Computed values

[WC] Pd3In in Pm-3m, -0.8% uniaxial strain along [110]: lowest optical phonon frequency at Γ (imaginary shown as negative) = 121.7 1/cm
[DFT (PBEsol)] Ga3AlAsP3 in Pm: lowest optical phonon frequency at Γ (imaginary shown as negative) = 66.00 1/cm
[BLYP] PdTl2Cl6 in Fm-3m: lowest optical phonon frequency at Γ (imaginary shown as negative) = 13.33 1/cm
[DFT (PBEsol)] TaMoGa in I4mm, No. 107: lowest optical phonon frequency at Γ (imaginary shown as negative) = 182.5 1/cm, e-ph resistivity at 300 K (I ∥ ab) = 45.61 μΩ-cm, phonon-limited electrical resistivity ρc at 300 K = 30.08 μΩ-cm, λ = 0.304, electronic MFP λe (T = 300 K) = 5.864 nm
[DFT (PBEsol)] NaH6PO6 in P212121, No. 19: lowest optical phonon frequency at Γ (imaginary shown as negative) = 61.76 1/cm, relative permittivity εr (electronic contribution, averaged over directions) = 2.270, orientationally averaged refractive index in the long-wavelength limit = 1.507; vs lab value: refractive index = 1.4629 (orthorhombic, single listed value)
[EAM (force field)] Co5Pt2Ni in R3m: lowest optical phonon frequency at Γ (imaginary shown as negative) = 33.85 1/cm
[PET-OMAD-S (machine-learned potential)] CdAs2 in I4122, No. 98, +1.6% [001] uniaxial strain: lowest optical phonon frequency at Γ (imaginary shown as negative) = 47.30 1/cm
[DFT (r2SCAN)] CoMo3 in Immm, No. 71, uniaxial [001] strain of +1%, laterally clamped: lowest optical phonon frequency at Γ (imaginary shown as negative) = 151.5 1/cm